First-principles data

| formula | symmetry | system | theory | remark | r2SCAN+U Boltzmann-transport lattice thermal conductivity κ$_{lat}$ at room temperature, averaged over x, y and z, with the mass of one element artificially changed [W/m-K] | maximum directional κ$_{lat}$ at room temperature from the phonon BTE with r²SCAN+U force constants and an artificial mass for one element [W/m-K] | κ$_{lat}$ along the lowest-conductivity axis (T = 300 K, BTE, r²SCAN+U, mass of one atomic species changed) [W/m-K] | lattice thermal conductivity anisotropy ratio κ$_{max}$/κ$_{min}$ at room temperature (BTE, r2SCAN+U, one element's mass changed) | isotopically pure κ$_{lat}$ at room temperature (orientational average, phonon BTE, r²SCAN+U, mass substitution on one element) [W/m-K] | κ$_{lat}$(300 K) along the a axis from the BTE with r2SCAN+U force constants and mass substitution on one element [W/m-K] |
|---|---|---|---|---|---|---|---|---|---|---|
| MgNi$_{4}$O$_{8}$ | R$\bar{3}$m | temperature: 300, mass of: Mg, mass: 137.0 | Boltzmann equation in r²SCAN+U, with Mg's mass set to 137 | without scattering by spins | 19.34 | 24.93 | 8.16 | 3.06 | 20.63 | 24.93 |